First-principles data

Crystal	Space group	measured	Theory	Result
triclinic FeGe4P4	P1, no. 1	-	DFT-r2SCAN	modulus of rigidity (G) 85.5 GPa; Young's modulus 201 GPa; lateral contraction ratio ν 0.18; crystal density 5.01 g/cc; B 103 GPa; universal anisotropy factor A_U 0.34
Zr3Pd4Si4	Immm	-	DFT-r2SCAN	modulus of rigidity (G) 92.8 GPa; Young's modulus 236 GPa; lateral contraction ratio ν 0.27; crystal density 7.59 g/cc; B 174 GPa; universal anisotropy factor A_U 0.09
monoclinic aluminum telluride Al2Te3	Cc, no. 9	Al2Te3 (defect wurtzite): density 4.5 g/cm³	r²SCAN+rVV10	modulus of rigidity (G) 19.0 GPa; Young's modulus 46.9 GPa; lateral contraction ratio ν 0.24; crystal density 4.55 g/cc; B 29.3 GPa; universal anisotropy factor A_U 0.31
tetragonal strontium gold silicide SrAu3Si	I4mm, no. 107	-	DFT-r2SCAN	modulus of rigidity (G) 20.2 GPa; Young's modulus 56.3 GPa; lateral contraction ratio ν 0.40; crystal density 11 g/cc; B 90.5 GPa; universal anisotropy factor A_U 0.99
orthorhombic Ti4TaPd3 intermetallic	Pmmm, no. 47	-	DFT-r2SCAN	modulus of rigidity (G) 47.6 GPa; Young's modulus 130 GPa; lateral contraction ratio ν 0.36; crystal density 8.96 g/cc; B 158 GPa; universal anisotropy factor A_U 1.3
tetragonal PdGeRuO6	P4_2nm, no. 102	-	DFT-r2SCAN	modulus of rigidity (G) 107 GPa; Young's modulus 280 GPa; lateral contraction ratio ν 0.31; crystal density 6.80 g/cc; B 240 GPa; universal anisotropy factor A_U 2.7
Sr3V2S8	R-3m	-	DFT-r2SCAN	modulus of rigidity (G) 12.1 GPa; Young's modulus 33.4 GPa; lateral contraction ratio ν 0.38; crystal density 3.25 g/cc; B 43.4 GPa; universal anisotropy factor A_U 1.6
ZrMn6Ge5Sb	P-6m2	-	DFT-r2SCAN	modulus of rigidity (G) 84.3 GPa; Young's modulus 207 GPa; lateral contraction ratio ν 0.22; crystal density 7.82 g/cc; B 125 GPa; universal anisotropy factor A_U 0.07
YCoIn4Ga	P4/mmm	-	DFT-r2SCAN	modulus of rigidity (G) 43.6 GPa; Young's modulus 110 GPa; lateral contraction ratio ν 0.27; crystal density 7.63 g/cc; B 78.6 GPa; universal anisotropy factor A_U 0.05
Ti2PdPtCu2In2	P-4m2	-	DFT-r2SCAN	modulus of rigidity (G) 33.0 GPa; Young's modulus 92.4 GPa; lateral contraction ratio ν 0.40; crystal density 9.93 g/cc; B 154 GPa; universal anisotropy factor A_U 7.9
orthorhombic ordered W0.25Mo0.75	Cmcm, no. 63	-	DFT-r2SCAN	modulus of rigidity (G) 137 GPa; Young's modulus 353 GPa; lateral contraction ratio ν 0.29; crystal density 12.5 g/cc; B 285 GPa; universal anisotropy factor A_U 0.16
tetragonal Sr2MnO3F	P4/nmm, no. 129	-	r²SCAN+U	modulus of rigidity (G) 59.9 GPa; Young's modulus 153 GPa; lateral contraction ratio ν 0.28; crystal density 5.11 g/cc; B 115 GPa; universal anisotropy factor A_U 0.37
Po2Te	P-3m1	-	DFT-r2SCAN	modulus of rigidity (G) 12 GPa; Young's modulus 30 GPa
monoclinic Mg2Pd2Zn3 intermetallic	C2/m, no. 12	-	DFT-r2SCAN	modulus of rigidity (G) 24.8 GPa; Young's modulus 67.5 GPa; lateral contraction ratio ν 0.36; crystal density 6.70 g/cc; B 73.8 GPa; universal anisotropy factor A_U 1.4
tetragonal Sc3Mg2Ag intermetallic	P4/mmm, no. 123	-	DFT-r2SCAN	modulus of rigidity (G) 32.1 GPa; Young's modulus 81.8 GPa; lateral contraction ratio ν 0.27; crystal density 3.65 g/cc; B 59.5 GPa; universal anisotropy factor A_U 2.3
monoclinic hafnium zirconium oxide Hf2ZrO	Cc, no. 9	-	DFT-r2SCAN	modulus of rigidity (G) 78 GPa; Young's modulus 200 GPa
orthorhombic lithium nickel boride Li2Ni2B	Pbam, no. 55	-	DFT-r2SCAN	modulus of rigidity (G) 43 GPa; Young's modulus 113 GPa
rhombohedral Na8Al6Si6O25	R3, no. 146	-	DFT-r2SCAN	modulus of rigidity (G) 29 GPa; Young's modulus 71 GPa
rhombohedral yttrium indium chromium sulfide YIn2CrS6	R3, no. 146	-	DFT-r2SCAN	modulus of rigidity (G) 34.4 GPa; Young's modulus 90.7 GPa; lateral contraction ratio ν 0.32; crystal density 4.31 g/cc; B 83.6 GPa; universal anisotropy factor A_U 0.09
Zr4AlC3	P63/mmc	-	DFT-r2SCAN	modulus of rigidity (G) 125 GPa; Young's modulus 299 GPa
rhombohedral chromium gallium carbide Cr2GaC	R-3m, no. 166	-	DFT-r2SCAN	modulus of rigidity (G) 86 GPa; Young's modulus 214 GPa
monoclinic sodium titanium oxide Na2Ti3O7	P2_1/m, no. 11	-	r²SCAN+U	modulus of rigidity (G) 46 GPa; Young's modulus 120 GPa
orthorhombic RhCu2Zn4 intermetallic	Cmmm, no. 65	-	DFT-r2SCAN	modulus of rigidity (G) 42.9 GPa; Young's modulus 116 GPa; lateral contraction ratio ν 0.35; crystal density 8.34 g/cc; B 127 GPa; universal anisotropy factor A_U 1.7
orthorhombic WNi3 intermetallic	Pmmn, no. 59	-	DFT-r2SCAN	modulus of rigidity (G) 106 GPa; Young's modulus 282 GPa; lateral contraction ratio ν 0.33; crystal density 12.9 g/cc; B 273 GPa; universal anisotropy factor A_U 0.50
MgIr	C2/m	-	DFT-r2SCAN	modulus of rigidity (G) 66.9 GPa; Young's modulus 173 GPa; lateral contraction ratio ν 0.30; crystal density 11.7 g/cc; B 139 GPa; universal anisotropy factor A_U 0.77
monoclinic Ca2PdGa3 intermetallic	Cm, no. 8	-	DFT-r2SCAN	modulus of rigidity (G) 34.4 GPa; Young's modulus 87.5 GPa; lateral contraction ratio ν 0.27; crystal density 5.30 g/cc; B 63.0 GPa; universal anisotropy factor A_U 0.48
monoclinic Sr3Mg2In4 intermetallic	C2/m, no. 12	-	DFT-r2SCAN	modulus of rigidity (G) 21.1 GPa; Young's modulus 51.9 GPa; lateral contraction ratio ν 0.23; crystal density 4.58 g/cc; B 29.0 GPa; universal anisotropy factor A_U 1.6
tetragonal titanium nickel silicide TiNi2Si2	I4/mmm, no. 139	-	DFT-r2SCAN	modulus of rigidity (G) 69.7 GPa; Young's modulus 185 GPa; lateral contraction ratio ν 0.33; crystal density 5.78 g/cc; B 175 GPa
tetragonal Ca2CuO2Cl2	I4/mmm, no. 139	-	DFT-r2SCAN	modulus of rigidity (G) 37.0 GPa; Young's modulus 91.1 GPa; lateral contraction ratio ν 0.23; crystal density 3.63 g/cc; B 37.8 GPa; universal anisotropy factor A_U 2.9
rhombohedral Li8Pb3 intermetallic	R-3m, no. 166	-	DFT-r2SCAN	modulus of rigidity (G) 22.0 GPa; Young's modulus 52.0 GPa; lateral contraction ratio ν 0.18; crystal density 5.41 g/cc; B 27.3 GPa; universal anisotropy factor A_U 3.0
tetragonal LaMn2GeP	I4mm, no. 107	-	DFT-r2SCAN	modulus of rigidity (G) 54.8 GPa; Young's modulus 132 GPa; lateral contraction ratio ν 0.20; crystal density 6.25 g/cc; B 71.7 GPa; universal anisotropy factor A_U 0.44
tetragonal NiPd6Au intermetallic	P4/mmm, no. 123	-	DFT-r2SCAN	modulus of rigidity (G) 50.1 GPa; Young's modulus 137 GPa; lateral contraction ratio ν 0.37; crystal density 12.5 g/cc; B 179 GPa; universal anisotropy factor A_U 1.3